DFT results

Compound, Symmetry, System, Method, Remark, Result, experiment
AgAlO2, P63/mmc, "S substituting for O, 1 in 16", HSE06 hybrid DFT, -, computed widest DOS gap near the Fermi level EF 2.752 eV; computed energy gap between occupied and unoccupied states 2.752 eV, "undoped AgAlO2 (β, cristobalite type): band gap = 2.95 eV"
thortveitite (Sc2Si2O7), -, "antimony on the scandium site, with 25% antimony", DFT-LDA, -, computed widest DOS gap near the Fermi level EF 2.894 eV; computed energy gap between occupied and unoccupied states 2.894 eV, -
NaIO3, No. 62, -, HSE06 hybrid DFT, -, computed widest DOS gap near the Fermi level EF 5.239 eV; computed energy gap between occupied and unoccupied states 5.239 eV, -
MnBaAs2O8, No. 12, "neutral hydrogen at an interstitial site, supercell of 36 atoms", HSE06 hybrid DFT, not the ground state, computed widest DOS gap near the Fermi level EF 2.332 eV; computed energy gap between occupied and unoccupied states 2.332 eV; total spin moment per cell 10 μB; highest spin moment of any atom 3.433 μB, -
MoLi2OF5, No. 8, "neutral molybdenum on the lithium site, supercell of 27 atoms", HSE06 hybrid DFT, doubtful, computed widest DOS gap near the Fermi level EF 0.964 eV, -
CsB3H8, No. 63, "neutral hydrogen vacancy (site 2 of 3), supercell of 72 atoms", PBE0, doubtful, computed widest DOS gap near the Fermi level EF 3.133 eV, -
yttrium silver sulfide YAgS2, No. 19, "arsenic on the sulfur site (site 2 of 2), 1/16 substitution", HSE06 hybrid DFT, -, computed widest DOS gap near the Fermi level EF 1.777 eV; computed energy gap between occupied and unoccupied states 0.000 eV, -
Al5P2AsSb2, No. 8, "neutral phosphorus on the aluminum site (next to 1 P and 3 Sb), supercell of 30 atoms", HSE06 hybrid DFT, -, computed widest DOS gap near the Fermi level EF 0.538 eV; computed energy gap between occupied and unoccupied states 0.538 eV; total spin moment per cell 0.000 μB; highest spin moment of any atom 0.000 μB, -